DFT results

Lu2PdNiGe2 (Pmmn) by DFT (PBE) -> unit cell volume (24 atoms) 429.4 Å³, volume per atom 17.89 Å³
Y4AlP5 (I4/m) by PET-OMAD-S (machine-learned potential) -> unit cell volume (20 atoms) 420.7 Å³
TaAs (I4_1md) by r2SCAN meta-GGA -> conventional cell volume (Z = 4) 139.2 Å³
RbPbY4Te4 (R-3m) by r2SCAN meta-GGA -> unit cell volume (hexagonal axes) 990.0 Å³, number of atoms in the cell 30